With r2SCAN+rVV10, we obtain for Ca4S3 in R-3m a sliding barrier ΔE_slide of 5.47 meV/Å² and an interlayer slip barrier (harder-to-shear interface if there are two) of 5.47 meV/Å².
With r2SCAN+rVV10, we obtain for Ta6C2NCl6 in C2/m a sliding barrier ΔE_slide of 1.60 meV/Å² and an interlayer slip barrier (harder-to-shear interface if there are two) of 1.60 meV/Å².